Crystal	Space group	Theory	Average Bader volume of Na [Å3]	Average Bader volume of Tl [Å3]	Average Bader volume of In [Å3]	Average Bader volume of Se [Å3]
InNa<sub>2</sub>Se<sub>4</sub>Tl	I-4	r²SCAN+rVV10	10.9	26.1	21.1	42.9